Computed values

* Nb3C2 (space group Fddd, No. 70): r2SCAN meta-GGA reflectance at a wavelength of 450 nm 50 %, reflectance at a wavelength of 550 nm 52 %, reflectance at a wavelength of 633 nm 52 %, reflectance at a wavelength of 650 nm 52 %
* Au2AgSn (space group Fm-3m): r2SCAN meta-GGA reflectance at a wavelength of 450 nm 72 %, reflectance at a wavelength of 550 nm 74 %, reflectance at a wavelength of 633 nm 70 %, reflectance at a wavelength of 650 nm 70 %
* Fe2Co (space group P-3m1, No. 164): r2SCAN meta-GGA reflectance at a wavelength of 450 nm 52 %, reflectance at a wavelength of 550 nm 54 %, reflectance at a wavelength of 633 nm 55 %, reflectance at a wavelength of 650 nm 55 %
* Sr2Ir5Ga4 (space group Fmmm, No. 69): r2SCAN meta-GGA reflectance at a wavelength of 450 nm 46 %, reflectance at a wavelength of 550 nm 50 %, reflectance at a wavelength of 633 nm 57 %, reflectance at a wavelength of 650 nm 59 %